CaSn2S3 [P-3m1, #164] by LDA (remark: without LO-TO splitting) → highest-frequency Γ mode without LO–TO splitting 260 cm^-1
GeSi3 [R-3, #148] by r²SCAN → bulk modulus K 85 GPa
SrAlSiN3 [P2_1, #4] by r²SCAN → vibrational Helmholtz free energy at 50 K 88 meV per atom, vibrational Helmholtz free energy at 100 K 87 meV per atom, vibrational Helmholtz free energy at 200 K 81 meV per atom, vibrational Helmholtz free energy at 298 K 69 meV per atom, vibrational Helmholtz free energy at 600 K 0.0 meV per atom, vibrational Helmholtz free energy at 1000 K -144 meV per atom
SrPdCuZn2 [Imm2, #44] by r²SCAN → elastic constant C44 17.0 GPa, elastic constant C55 14.0 GPa, elastic constant C66 10.8 GPa
HfSn2Se6 [C2/m, #12] by vdW-DF2 → E_form -0.58 eV atom⁻¹
Zr5Ga2C3 [R-3m] by r²SCAN → R at λ = 450 nm 45 %, R at λ = 550 nm 47 %, R at λ = 633 nm 50 %, R at λ = 650 nm 50 %
Nb5V [Cmmm, #65] by r²SCAN → minimum optical phonon frequency ω_min at the Γ point (imaginary modes negative) 118.4 cm^-1
orthorhombic LaRhO3 by DD-r2SCANH with spin-orbit coupling → energy by which the lowest direct gap exceeds the band gap with the DD-r2SCANH functional 0.00 eV
KNaEuNbO5 [P4/nmm, #129] by r²SCAN → density ρ 4.86 g/cm^3, energy above the convex hull of competing phases -18 meV per atom, cohesive energy (E_coh) 5.51 eV atom⁻¹
Ca2SnO4 [Pbam, #55], Ca-site Li (LiCa) by DD-RSH-CAM → emission FWHM at 300 K for electron capture in charge state 0 0.73 eV
BaLu2NiO5 [Immm, #71] by PBEsol+SOC → net spin moment 0.15 μB per atom
BaAgSn2 [Cmcm, #63] by r²SCAN → occupation n_5p per Sn atom 3.2, centre of gravity of the occupied Sn 5p states with respect to the Fermi energy -2.26 eV